Simulation summary

[SevenNet-l3i5 (machine-learned potential)] monoclinic Sc2GeSiO7 (Cm, monoclinic): volume of the unit cell (22 atoms) = 271.1 Å³
[r²SCAN+D3(BJ)] Pt3TaTeSe7 (Pm): volume of the unit cell (12 atoms) = 272.1 Å³, volume per atom = 22.67 Å³
[r²SCAN] tetragonal Li2B4O7 (I41cd, tetragonal): volume of the unit cell (104 atoms) = 935.0 Å³
[MACE-MPA-0 (machine-learned potential)] PtPdAu2 (P2/m): volume of the unit cell = 199.7 Å³, number of atoms in the cell = 12
[r²SCAN] Cu2ZnIrO6 (R3): volume of the unit cell (hexagonal axes) = 303.9 Å³, number of formula units Z = 3, volume per atom = 10.13 Å³
[GGA-PBEsol] Co7Pt (Fm-3m): volume of the unit cell (32 atoms) = 356.5 Å³
[rigid-ion Morse (force field)] rhombohedral SrSc2SnO6 (R32, rhombohedral): volume of the unit cell (hexagonal axes, 30 atoms) = 384.0 Å³
[r²SCAN] rhombohedral Ta5Mo3 (R32, rhombohedral): volume of the unit cell (hexagonal axes, Z = 3) = 419.5 Å³, volume per atom = 17.48 Å³
[r²SCAN] monoclinic Ce3Si2S8Cl (C2/c, monoclinic): volume of the unit cell = 1331 Å³, number of formula units Z = 4
[MACE-MPA-0 (machine-learned potential)] orthorhombic NbIr5 (Cmmm, orthorhombic): volume of the unit cell (Z = 2) = 180.0 Å³, volume per atom = 15.00 Å³
[vdW-DF] monoclinic Ta4MoRuC2N4 (Cm, monoclinic): volume of the unit cell (24 atoms) = 289.4 Å³
[GGA-PBE] rhombohedral Mn4Co4CuSn (R-3m, rhombohedral): volume of the unit cell (hexagonal axes) = 379.8 Å³, number of formula units Z = 3